Calculated properties

formula & space group & method & result \\
\hline
Ti2VN3 & I4/mmm & PET-OMat-S (machine-learned potential) & unit-cell volume (Z = 2) 112.3 Å³; volume per atom 9.360 Å³ \\
monoclinic sodium copper oxide Na$_4$CuO$_3$ & #9 & DFT (PBEsol) & unit cell volume (32 atoms) 458.7 Å³ \\
monoclinic potassium scandium cadmium fluoride KScCd$_2$F$_8$ & #8 & MACE-MPA-0 (machine-learned potential) & cell volume (Z = 2) 455.9 Å³ \\
monoclinic titanium cobalt zinc antimonide TiCoZnSb$_2$ & #6 & r²SCAN+rVV10 & unit cell volume 1583 Å³; number of atoms in the cell 80; volume per atom 19.79 Å³ \\
rhombohedral Na-Ba-Pb-Bi compound Na$_5$BaPbBi & #160 & r²SCAN+rVV10 & unit cell volume (hexagonal axes, 24 atoms) 710.9 Å³ \\
Ca2Fe2Pb2C & C2/m & PET-OMat-S (machine-learned potential) & cell volume V (14 atoms) 293.1 Å³ \\
rhombohedral radium palladium bromide RaPdBr$_6$ & #166 & optB86b-vdW & conventional cell volume (hexagonal axes) 725.2 Å³; number of formula units Z 3 \\
tetragonal Al$_8$Ga$_4$PtPdY$_2$ & #139 & SevenNet-l3i5 (machine-learned potential) & volume of the unit cell (32 atoms) 595.1 Å³ \\
Ga3AlN4 & Cm & SevenNet-l3i5 (machine-learned potential) & cell volume (16 atoms) 183.2 Å³ \\
La4Ir3RhAu2 & Cm & r²SCAN-L & cell volume V 476.8 Å³; number of formula units Z 2 \\
SrMgTiPt2 & I-4m2 & BEEF-vdW & cell volume V (Z = 2) 218.6 Å³; volume per atom 21.86 Å³ \\
GaAlAs2 & Pmn21 & PET-MAD-S 1.6 (machine-learned potential) & volume of the unit cell 183.0 Å³; number of formula units Z 2 \\
Cd2Zn2Te3Se & C2 & hybrid DFT (HSE06) & volume of the unit cell 486.1 Å³; number of formula units Z 2; volume per atom 30.38 Å³ \\
B1 RbH & - & r²SCAN0 & unit-cell volume (8 atoms) 215.1 Å³; volume per atom 26.89 Å³ \\
tetragonal tin titanium niobium oxide Sn$_2$TiNbO$_6$ & #123 & DFT (PBE) & unit cell volume 129.1 Å³; number of atoms in the cell 10; volume per atom 12.91 Å³ \\
tetragonal Be$_2$SeS & #115 & SevenNet-0 (machine-learned potential) & volume of the unit cell 63.37 Å³; number of atoms in the cell 4 \\
Sr2SnO4 & Pbam & PBEsol+D3(BJ) & unit cell volume 201.4 Å³; number of formula units Z 2 \\
skippenite (Bi$_2$TeSe$_2$) & - & r²SCAN+rVV10 & unit cell volume (hexagonal axes) 464.1 Å³; number of formula units Z 3; volume per atom 30.94 Å³ \\
cubic Pd-Rh-In compound PdRhIn$_2$ & #225 & PET-OMat-S (machine-learned potential) & unit-cell volume (16 atoms) 280.5 Å³; volume per atom 17.53 Å³ \\
rhombohedral tungsten selenide WSe$_2$ & #160 & r²SCAN+D4 & volume of the conventional unit cell (hexagonal axes, Z = 6) 392.0 Å³ \\
SrY2O4 & Pnma & r²SCAN+rVV10 & unit cell volume (28 atoms) 405.4 Å³ \\
orthorhombic scandium aluminum gallium nitride Sc$_3$AlGaN$_5$ & #63 & PET-OMAD-S (machine-learned potential) & volume of the conventional unit cell 414.6 Å³; number of formula units Z 4 \\
trigonal barium strontium aluminum oxide Ba$_3$SrAl$_8$O$_{16}$ & #149 & DFT (r2SCAN) & conventional cell volume 410.8 Å³; number of atoms in the cell 28 \\
orthorhombic indium gallium arsenide In$_3$GaAs$_4$ & #25 & DFT (PBEsol) & cell volume V 213.9 Å³; number of formula units Z 1 \\
tetragonal La-Ir-Pb compound LaIrPb$_3$ & #107 & DFT (LDA) & cell volume 263.4 Å³; number of atoms in the cell 10 \\
MgSe2 & R-3m & DFT (r2SCAN) & conventional cell volume (hexagonal axes, 9 atoms) 223.3 Å³ \\
Nb4AgAu3In4 & Imm2 & DFT (PBEsol) & conventional cell volume 440.4 Å³; number of atoms in the cell 24 \\
LiCaIrH6 & F-43m & MACE-MPA-0 (machine-learned potential) & cell volume 349.1 Å³; number of atoms in the cell 36; volume per atom 9.696 Å³ \\
Ta2Ni4Al3Ge3 & I4/mmm & r²SCAN+rVV10 & unit cell volume 318.6 Å³; number of atoms in the cell 24 \\
Ta2BP & P63/mmc & PET-OMAD-S (machine-learned potential) & cell volume V 110.2 Å³; number of formula units Z 2; volume per atom 13.77 Å³ \\
orthorhombic uranium osmium boride UOsB$_4$ & #65 & DFT (r2SCAN) & cell volume V 246.5 Å³; number of atoms in the cell 24 \\
orthorhombic titanium molybdenum ruthenium nitride TiMo$_2$RuN$_2$ & #44 & DFT (r2SCAN) & cell volume V (Z = 2) 141.3 Å³; volume per atom 11.78 Å³ \\